Q: What does r²SCAN+U give for Co6OF11 in Amm2?
A: The hole mass (along a) is 3.2 m_e and the hole mass (along c) is 28 m_e.

Q: What does r²SCAN+rVV10 give for tetragonal K3TlCl4 in I4/mmm?
A: The hole mass (in the ab plane) is 0.39 m_e and the hole mass (along c) is 32 m_e.

Q: What does r²SCAN+rVV10 give for monoclinic Tl3Mg2USe6 in C2/m?
A: The hole mass (normal to the ab plane) is 0.42 m_e, the hole mass (along a) is 2.4 m_e and the hole mass (along b) is 2.7 m_e.

Q: What does r²SCAN+rVV10 give for Rb3TeSe in P-6?
A: The hole mass (along c) is 0.71 m_e.

Task: estimate the r2SCAN meta-GGA result for orthorhombic FrLi3Cl4 in Cmcm.
Answer: hole mass (along c) 0.97 m_e and hole mass (along a) 1.2 m_e

Task: estimate the r²SCAN+rVV10 result for monoclinic C18H18N2S2 in Cc.
Answer: hole mass (along c) 6.7 m_e and hole mass (along b) 12 m_e

Task: estimate the r²SCAN+U result for monoclinic Bi2FeGaO6 in P21/c.
Answer: hole mass (normal to the ab plane) 1.2 m_e, hole mass (along b) 2.2 m_e and hole mass (along a) 4.5 m_e

Q: What does r²SCAN+rVV10 give for orthorhombic CsAg2Cl3 in Immm?
A: The hole mass (along b) is 0.42 m_e and the hole mass (along a) is 3.3 m_e.